Co2LaB2 (space group I4/mmm, tetragonal), biaxial ε∥ = -3%, (001) plane
functional: r2SCAN
out-of-plane (c-axis) ρλ product: 12.09 10⁻¹⁶ Ω m²
strain-induced change in total energy: 24.50 meV per atom
avg. in-plane stress (+ = tension): -9.612 GPa

Cu2Pt3Ba (space group P6/mmm, hexagonal)
functional: r2SCAN
out-of-plane (c-axis) ρλ product: 26.48 10⁻¹⁶ Ω m²

Ga2NiRhLa (space group I-4m2, tetragonal), keeping the SrRhNiGa2 lattice
functional: PBEsol
out-of-plane (c-axis) ρλ product: 7.731 10⁻¹⁶ Ω m²

Zr3Mg (space group I4/mmm, tetragonal)
functional: r2SCAN
out-of-plane (c-axis) ρλ product: 27.62 10⁻¹⁶ Ω m²